Computed values

Q: What does DFT-r2SCAN give for Zn2TaN3 [Cmc2_1] (evaluated at temperature T = 600 K)?
A: The median free path (heat carriers) is 55 nm, the median speed (heat carriers) is 2.6 km/s and the median lifetime (heat carriers) is 18 ps.

Q: What does DFT-r2SCAN give for Mg2Ni [I4/mcm]?
A: The mean Bader basin volume (Mg) is 8.0 Å³ and the mean Bader basin volume (Ni) is 34.4 Å³.

Task: estimate the rSCAN result for Ba4Bi2O [I4mm].
Answer: computed smallest direct gap 0.817 eV

Q: What does HSE06 + SOC give for valence-band holes in HgBeTe2 [I-42d]?
A: The Seebeck coefficient at 600 K (doping 1e+18 per cm³) is 540 μV/K, the Seebeck coefficient at 600 K (doping 1e+19 per cm³) is 344 μV/K, the Seebeck coefficient at 600 K (doping 1e+20 per cm³) is 164 μV/K and the Seebeck coefficient at 600 K (doping 1e+21 per cm³) is 57 μV/K.

Task: estimate the r²SCAN+rVV10 result for La3Se2S [I4/mmm].
Answer: reflectance (450 nm) 20 %, reflectance (550 nm) 19 %, reflectance (633 nm) 48 % and reflectance (650 nm) 55 %

Task: estimate the DFT-r2SCAN result for InB3O6 [C2].
Answer: electrons per atom (filled shells, In 5s) 0.6, band centre from the valence band top (filled shells, In 5s) -4.89 eV, electrons per atom (filled shells, In 5p) 0.7, band centre from the valence band top (filled shells, In 5p) -3.26 eV, electrons per atom (filled shells, B 2p) 1.1 and band centre from the valence band top (filled shells, B 2p) -4.78 eV

Task: estimate the DFT-r2SCAN result for Ca4Zn3Ga [R-3m].
Answer: electrons per atom (filled shells, Zn 3d) 10, band centre from the Fermi level (filled shells, Zn 3d) -7.20 eV, electrons per atom (filled shells, Ga 4s) 1.7, band centre from the Fermi level (filled shells, Ga 4s) -5.75 eV, electrons per atom (filled shells, Ga 4p) 3.5 and band centre from the Fermi level (filled shells, Ga 4p) -1.25 eV

Q: What does DFT-r2SCAN give for LaMoN3 [R3c]?
A: The quadrupole coupling size (Mo) is 3.60 MHz, the highest NQR line (Mo) is 1.08 MHz, the field gradient Vzz (N) is -1.46 ×10²¹ V/m², the field gradient's asymmetry (N) is 0.84, the quadrupole coupling size (N) is 0.723 MHz and the highest NQR line (N) is 0.695 MHz.